DFT results

P-3m1 SnS2(0001) on R-3 La4Ti3O12(0001); r2SCAN+rVV10; work of separation 0.369 J/m²; shortest distance across 3.20 Å; interface dipole 0.118 eV
CeSmO2Cl2 (P4mm); hybrid DFT (HSE06) (remark: 4f levels left out); calculated band gap 3.40 eV
Sr2AgGa (R3m); PET-OMat-S (machine-learned potential) (remark: without LO-TO splitting); top optical phonon 158 cm⁻¹
Mg2NiI6 (P-31m); hybrid DFT (HSE06); sizes of the largest moments within atomic spheres (Ni) 1.57 μB
HgAs2S4 (C2/m); r2SCAN + spin-orbit coupling; valence spin splitting 0.00 meV; valence spin splitting coefficient α 0.00 eV Å; conduction spin splitting 0.00 meV; conduction spin splitting coefficient α 0.00 eV Å
Rb2HgSe2 (Ibam); r2SCAN+rVV10; nearest neighbours (Hg–Se) 2.71 Å; nearest neighbours (Rb–Se) 3.45 Å
YPdCu (P-6m2); DFT (r2SCAN); volume 19.2 Å³ per atom
Cu2O(110)/ZnIn2Te4(100) heterostructure; r2SCAN+rVV10 with HSE06 band edges; valence offset (film less substrate) -0.562 eV; conduction offset (film less substrate) -0.0559 eV
YNi3Ga2 (P6/mmm); DFT (r2SCAN); plasma frequency 3.98 eV; rms Fermi velocity 4.32 ×10⁵ m/s; resistivity times mean free path 15.2 ×10⁻¹⁶ Ω m²; lowest plasma frequency 2.11 eV; highest plasma frequency 6.21 eV; resistivity times mean free path along best axis 6.67 ×10⁻¹⁶ Ω m²
Sr3SnS (Pnma); r2SCAN+rVV10; density 3.92 g/cm³; energy above competing phases 54 meV/atom; cohesive energy 3.88 eV/atom
Na2MnP2O7 (P-1), Mg substituting for Na (5-fold site), 1 in 8; PBEsol+DMFT; largest lasting moment of a d shell in the paramagnet 4.884 μB; largest instantaneous moment of a d shell 4.895 μB
La3PtGe3 (Imm2); DFT (r2SCAN); shear modulus 31 GPa; Young's modulus 81 GPa
2H delafossite silver aluminate; DFT (r2SCAN); electron mass (in the ab plane) 1.1 m_e; electron mass (along c) 0.27 m_e
Sr2Au2Al3 (C2/m); DFT (r2SCAN); reflectance (450 nm) 53 %; reflectance (550 nm) 53 %; reflectance (633 nm) 57 %; reflectance (650 nm) 57 %
Hf6Sn2As (P-62m); DFT (r2SCAN); interband ε2 (3 eV) 11; interband ε2 (5 eV) 8.8
SiO2 (I-42d), O 1s core level; hybrid DFT (HSE06); binding energy from the valence band top 527.89 eV